Computed values

Os7Lu5Ge6 (Amm2) by r2SCAN -> unit cell volume (36 atoms) 605.2 Å³, volume per atom 16.81 Å³
ZrSi7C5Ge3 (Pm) by PET-OMat-S (machine-learned potential) -> unit-cell volume 220.0 Å³, number of formula units Z 1